DFT results

r²SCAN run on AlLaBaO₄ (P4/mmm) finished: net magnetic moment = 0.00 μB/formula unit
r2SCANh run on Bi12In19IrO48 (P-1) finished: total magnetic moment per formula unit = 0.00 μB
r²SCAN run on Pt₂Ca₅Sb (I4/mcm) finished: total magnetic moment = 0.00 μB per formula unit
HSE06 run on Zn₂FeY₃ (P4/mmm) (remark: doubtful: the cell isn't fully relaxed; another spin order may be lower) finished: magnetic moment = 1.61 μB per formula unit
r²SCAN run on AlPd₆Li (P4/mmm) finished: magnetic moment = 0.00 μB per formula unit
optB86b-vdW run on InAsTe₃ (R3m) finished: magnetic moment = 0.00 μB/formula unit
optB86b-vdW run on SnSe₃ (P2₁/m) finished: net magnetic moment = 0.00 μB per formula unit
r²SCAN run on VRhO₄ (Pnma) finished: total spin moment = 0.00 μB/formula unit
GGA-PBE run on CoNiAl2 (P4/mmm) finished: total magnetic moment = 0.27 μB per formula unit
HSEsol run on CoCr₃ (Pm-3n) finished: magnetic moment = 2.94 μB per formula unit
r²SCAN run on Ga₂CuLi₂ (R-3m) finished: total magnetic moment per formula unit = 0.00 μB
revPBE run on skutterudite Ru₄EuSb₁₂ finished: net moment = 6.44 μB/formula unit